Computed values

B6P2AsSb3 (P3m1); hybrid DFT (HSE06); calculated smallest valence-to-conduction band gap at the same k-point: 1.468 eV; hole effective mass (harmonic mean over directions): 0.274 m_0